First-principles data

formula & symmetry & case & expt. & functional & remark & E_surf [J/m^2] \\
\hline
CaSb2Zn2 & P-3m1 & (11-20) surface, d_slab = 6.6 Å & - & r²SCAN & doubtful: it includes the strain energy of another functional's geometry & 0.6 \\
CoPdSi2 & P21/m & (010) surface, d_slab = 9.9 Å & - & PET-OMat-S (machine-learned potential) & - & 1.7 \\
HgSr & Pm-3m & (110) surface, d_slab = 14.2 Å & - & PBEsol & doubtful: it includes the strain energy of another functional's geometry & 0.6 \\
Heusler AlMnNi2 & - & (110) surface, d_slab = 8.1 Å & - & PBEsol & - & 2.0 \\
BLaPt3 & P4mm & (111) surface & - & r2SCAN+rVV10 & - & 1.6 \\
Al2O7Rh2Zn & R3m & (10-17) surface & - & r²SCAN & may be polar & 1.9 \\
ordered MgS0.75Te0.25 & P3m1 & (11-20) surface, d_slab = 8.3 Å & - & PBEsol & - & 0.4 \\
tetragonal CsN3 & - & (112) surface & - & r2SCAN+rVV10 & - & 0.2 \\
bcc In & - & (110) surface, d_slab = 16.2 Å & In (I4/mmm): mean surface energy = 0.63 J/m² (generally measured just below melting point) & SevenNet-0 (machine-learned potential) & - & 0.2 \\
BOsPaRu2 & P4/mmm & (001) surface & - & r²SCAN & - & 2.7 \\
Cl2OPd2 & I41/amd & (101) surface & - & r²SCAN & - & 0.6 \\
BaLa2PdO5 & P4/mbm & (201) surface & - & r²SCAN & - & 1.3 \\
LaPdSi3 & I4mm & (110) surface & - & r²SCAN & - & 1.1 \\
N7Y8 & Fm-3m & (100) surface & - & r2SCAN+rVV10 & - & 1.3 \\
Nd3YTi4O14 & R-3m & (11-20) surface & - & r²SCAN & - & 1.2 \\
Mn2SbBi & P-6m2 & (11-20) surface, 8.4 Å film & - & SevenNet-0 (machine-learned potential) & - & 0.7 \\